Computed values

Ga₄CuBa₄ (space group P4₂/nmc); DFT (r2SCAN); states at the Fermi level: 0.25 per eV per atom
PtVNb₂ (space group P4₂/mmc); DFT (r2SCAN); states at the Fermi level: 0.92 per eV per atom
Al₆PtY₂Si₄ (space group R3̄m); DFT (r2SCAN); states at the Fermi level: 0.21 per eV per atom
AuAgPd₄ (space group Cmmm); DFT (r2SCAN); states at the Fermi level: 0.96 per eV per atom
FeNi₃Y₄O₁₂ (space group P1̄); r2SCAN+U; states at the Fermi level: 0.12 per eV per atom
Rh₄FeY₂B₄ (space group Fmmm); DFT (r2SCAN); states at the Fermi level: 0.18 per eV per atom
Pd8Cu2Si (space group C2/m); DFT (r2SCAN); states at the Fermi level: 0.50 per eV per atom
Mg15Mn (space group P-6m2); DFT (r2SCAN); states at the Fermi level: 0.38 per eV per atom
Zn₂AuY₅ (space group I4/mcm); DFT (r2SCAN); states at the Fermi level: 0.97 per eV per atom
IrPdO₄ (space group P2/m); DFT (r2SCAN); states at the Fermi level: 0.18 per eV per atom
Zr₃CrIn₃S₈ (space group P2₁/m); DFT (r2SCAN); states at the Fermi level: 0.45 per eV per atom
Fe2Co (space group I4/mmm); DFT (r2SCAN); states at the Fermi level: 0.31 per eV per atom
Pd₄SrTe₂ (space group P4₂/mnm); DFT (r2SCAN); states at the Fermi level: 0.49 per eV per atom
IrMnCrTi (space group F4̄3m); DFT (r2SCAN); states at the Fermi level: 0.029 per eV per atom
ZrScLa₂O (space group P4/mmm); DFT (r2SCAN); states at the Fermi level: 0.37 per eV per atom
PuTe₃ (space group Cmcm); r2SCAN+rVV10; states at the Fermi level: 0.40 per eV per atom
Y₅La₂ (space group C2/c); DFT (r2SCAN); states at the Fermi level: 1.02 per eV per atom
Ru₂NiHfB (space group P4/mmm); DFT (r2SCAN); states at the Fermi level: 0.23 per eV per atom
MnNiPd3 (space group Cmcm); DFT (r2SCAN); states at the Fermi level: 0.58 per eV per atom
Mg2In2Bi (space group P4/mbm); r2SCAN+rVV10; states at the Fermi level: 0.37 per eV per atom
CaCr6S8 (space group R-3); DFT (r2SCAN); states at the Fermi level: 0.086 per eV per atom
Sc3Pd4Sn4 (space group Immm); DFT (r2SCAN); states at the Fermi level: 0.66 per eV per atom
TiZrSi (space group P4/nmm); DFT (r2SCAN); states at the Fermi level: 0.47 per eV per atom
NiSr₂Ge₃ (space group Fmmm); DFT (r2SCAN); states at the Fermi level: 0.42 per eV per atom
Mo2IrPt (space group Pmmm); DFT (r2SCAN); states at the Fermi level: 0.67 per eV per atom
RuRh6Pt5 (space group Immm); DFT (r2SCAN); states at the Fermi level: 1.41 per eV per atom
Au₃Pd₄Nb (space group I4/mmm); DFT (r2SCAN); states at the Fermi level: 0.47 per eV per atom
Au₄AgMg₂La (space group R3̄m); DFT (r2SCAN); states at the Fermi level: 0.41 per eV per atom
Hf₂Y₂N₃ (space group C2/m); DFT (r2SCAN); states at the Fermi level: 0.29 per eV per atom
Au₃PdBa₄ (space group Pmm2); DFT (r2SCAN); states at the Fermi level: 0.69 per eV per atom
CuSrSi₃ (space group I4mm); DFT (r2SCAN); states at the Fermi level: 0.19 per eV per atom
Ca3Pd5Zn6 (space group Pmmn); DFT (r2SCAN); states at the Fermi level: 0.39 per eV per atom